DFT results

## Sr2GaNbO6 in I4/m, no. 87
hybrid DFT (HSE06) results
volume of the unit cell: 244.0 Å³
number of atoms in the cell: 20

## VMo2O8 in P-3m1, no. 164
rev-vdW-DF2 results
unit cell volume (11 atoms): 163.5 Å³